r2SCAN predicts that PtCu2Au3 (C2/m, no. 12) has a hull distance of 38 meV/atom, a cohesive energy of the solid of 4.01 eV atom⁻¹, a DOS at E_F of 0.30 per eV per atom, a bare electronic specific heat coefficient γ of 4.20 mJ/(mol K²), a volumetric mass density of 16.57 g/cm3 and a heat of formation with spin-orbit effects included of -0.051 eV atom⁻¹.

r2SCAN predicts that TiRhZn2 (Pmmn) has a hull distance of 32 meV/atom, a cohesive energy of the solid of 3.78 eV atom⁻¹, a DOS at E_F of 0.45 per eV per atom, a bare electronic specific heat coefficient γ of 4.28 mJ/(mol K²) and a volumetric mass density of 8.27 g/cm3.

r2SCAN gives Sr2IrAuAl4 (Amm2, no. 38) a hull distance of 32 meV/atom, a cohesive energy of the solid of 4.22 eV atom⁻¹, a DOS at E_F of 0.44 per eV per atom, a bare electronic specific heat coefficient γ of 8.32 mJ/(mol K²), a volumetric mass density of 6.16 g/cm3 and a heat of formation with spin-orbit effects included of -0.671 eV atom⁻¹.

r2SCAN predicts that ScCoAl3 (Pnma, no. 62) has a hull distance of 73 meV/atom, a cohesive energy of the solid of 4.37 eV atom⁻¹, a DOS at E_F of 0.42 per eV per atom, a bare electronic specific heat coefficient γ of 5.00 mJ/(mol K²) and a volumetric mass density of 3.81 g/cm3.